Q: What does DD-RSH-CAM give for TaCs3Se4 [No. 121]?
A: The computed Eg is 4.4 eV.